* CdIn<sub>4</sub>P<sub>4</sub>Se [No. 160], n-type conduction: r2SCAN + spin-orbit coupling 300 K Seebeck coefficient when doped to 1e+18 carriers per cubic centimeter -183 uV/K, 300 K Seebeck coefficient when doped to 1e+19 carriers per cubic centimeter -59 uV/K
* Zn<sub>3</sub>MoN<sub>4</sub> [No. 31], n-type conduction: HSE06 + spin-orbit coupling 300 K Seebeck coefficient when doped to 1e+18 carriers per cubic centimeter -692 uV/K, 300 K Seebeck coefficient when doped to 1e+19 carriers per cubic centimeter -494 uV/K, 300 K Seebeck coefficient when doped to 1e+20 carriers per cubic centimeter -300 uV/K, 300 K Seebeck coefficient when doped to 1e+21 carriers per cubic centimeter -125 uV/K